Calculated properties

According to r²SCAN+rVV10, Rb3Pu3TaSe8 (space group R-3m) has an energy above the convex hull of 77 meV per atom, an atomisation energy per atom of 4.48 eV atom⁻¹, an electronic density of states at the Fermi level N(EF) of 0.47 per eV per atom, a γ_band of 16.5 mJ/(mol K²), a calculated density of 6.21 g cm⁻³ and an E_form (SOC) of -1.558 eV atom⁻¹.
According to DFT (r2SCAN), LaIr2GaGe (space group P4/nmm) has an energy above the convex hull of 0.0 meV per atom, an atomisation energy per atom of 5.85 eV atom⁻¹, an electronic density of states at the Fermi level N(EF) of 0.58 per eV per atom, a γ_band of 6.80 mJ/(mol K²), a calculated density of 11.8 g cm⁻³ and an E_form (SOC) of -0.857 eV atom⁻¹.
At the DFT (r2SCAN) level, Ag6TaF12 (space group R-3) shows a Cv(50 K) of 179 J/(mol K), a Cv(100 K) of 296 J/(mol K), a Cv(200 K) of 391 J/(mol K), a Cv(298 K) of 429 J/(mol K), a Cv(600 K) of 460 J/(mol K) and a Cv(1000 K) of 469 J/(mol K).
At the r²SCAN+rVV10 level, Cs2NaLi2I5 (space group C2/m) shows a lattice vibrational entropy at 50 K of 129 J/(mol K), a lattice vibrational entropy at 100 K of 250 J/(mol K), a lattice vibrational entropy at 200 K of 400 J/(mol K), a lattice vibrational entropy at 298 K of 495 J/(mol K), a lattice vibrational entropy at 600 K of 665 J/(mol K) and a lattice vibrational entropy at 1000 K of 792 J/(mol K).
At the PET-OMAD-S (machine-learned potential) level, HfNbCN (space group P4/mmm) shows an absolute entropy at 298.15 K of 82.76 J/(mol K).
At the DFT (r2SCAN) level, Hf2V3Fe (space group R-3m) shows an energy above the convex hull of 0.0 meV per atom, an atomisation energy per atom of 5.33 eV atom⁻¹, an electronic density of states at the Fermi level N(EF) of 0.95 per eV per atom, a γ_band of 13.44 mJ/(mol K²), a calculated density of 9.99 g cm⁻³ and an E_form (SOC) of -0.104 eV atom⁻¹.
At the PBEsol+DMFT level, PdCuBr6 (space group C2/m) shows an electronic specific heat coefficient of 10.272 mJ/(mol K²).
At the r²SCAN+U level, La4Co3MnO12 (space group P-1) shows a lattice vibrational entropy at 50 K of 28 J/(mol K), a lattice vibrational entropy at 100 K of 106 J/(mol K), a lattice vibrational entropy at 200 K of 282 J/(mol K), a lattice vibrational entropy at 298 K of 430 J/(mol K), a lattice vibrational entropy at 600 K of 740 J/(mol K) and a lattice vibrational entropy at 1000 K of 986 J/(mol K).
According to DFT (r2SCAN), Zr3Se (space group Pnma) has an energy above the convex hull of 9 meV per atom, an atomisation energy per atom of 5.68 eV atom⁻¹, an electronic density of states at the Fermi level N(EF) of 0.61 per eV per atom, a γ_band of 5.72 mJ/(mol K²) and a calculated density of 7.04 g cm⁻³.
At the PBEsol+DMFT level, D022 niobium trialuminide (NbAl3) (space group I4/mmm) shows an electronic specific heat coefficient of 1.528 mJ/(mol K²).
At the r²SCAN+U level, Ba2CaCu2MoO8 (space group P4/mmm) shows an energy above the convex hull of 90 meV per atom, an electronic density of states at the Fermi level N(EF) of 0.11 per eV per atom, a γ_band of 3.5 mJ/(mol K²) and a calculated density of 6.00 g cm⁻³.
At the DFT (r2SCAN) level, Zr76Cu24 glass (remark: a learned potential made the glass) shows a vibrational contribution to the entropy at 300 K of 4.70 k_B per atom and a vibrational zero-point energy of 24.8 meV per atom.